Calculated properties

With r²SCAN, we obtain for CaAl2As2O7 (space group R32) a refractive indices for light polarised (across c) of 1.776 and a refractive indices for light polarised (along c) of 1.671. Experiment gives SiC (carborundum) a refractive index of 2.697 (at 589 nm, along c). Experiment gives SiC (hexagonal, P63mc) a refractive index of 2.634 (single crystal, at 619.9 nm, in the basal plane). With r²SCAN, we obtain for 27R-SiC a refractive indices for light polarised (across c) of 2.557 and a refractive indices for light polarised (along c) of 2.603. With r2SCAN and r2SCAN+rVV10, we obtain for Ag2ScGaSe4 (space group I-4) a refractive indices for light polarised (across c) of 2.639 and a refractive indices for light polarised (along c) of 2.628. Measurements on SnO (P4/nmm) find a refractive index of 2.78 (at 589 nm). With r2SCAN and r2SCAN+rVV10, we obtain for SnO (space group Pmn21) a refractive indices for light polarised (along a) of 2.728, a refractive indices for light polarised (along b) of 2.434 and a refractive indices for light polarised (along c) of 2.371. Calculations on CdIn4P4S (space group R3m) with r²SCAN yield a refractive indices for light polarised (across c) of 2.975 and a refractive indices for light polarised (along c) of 2.931. Calculations on BaAu2SiSe4 (space group I222) with r²SCAN yield a refractive indices for light polarised (along a) of 2.772, a refractive indices for light polarised (along b) of 2.583 and a refractive indices for light polarised (along c) of 2.476.